First-principles data

MnNpO4 (Cmmm); r²SCAN+U; imaginary dielectric function ε2 (interband only) at 0.5 eV: 11; imaginary dielectric function ε2 (interband only) at 0.75 eV: 9.6; imaginary dielectric function ε2 (interband only) at 1 eV: 2.7; imaginary dielectric function ε2 (interband only) at 1.25 eV: 1.3; imaginary dielectric function ε2 (interband only) at 1.5 eV: 1.1; imaginary dielectric function ε2 (interband only) at 2 eV: 2.3
hexagonal In6SnBi4 (P-6m2); r²SCAN+rVV10; In 5s partial density of states at the Fermi level per eV per In atom: 0.11; In 5p partial density of states at the Fermi level per eV per In atom: 0.24; Sn 5s partial density of states at the Fermi level per eV per Sn atom: 0.057; Sn 5p partial density of states at the Fermi level per eV per Sn atom: 0.56; Bi 6s partial density of states at the Fermi level per eV per Bi atom: 0.037; Bi 6p partial density of states at the Fermi level per eV per Bi atom: 0.46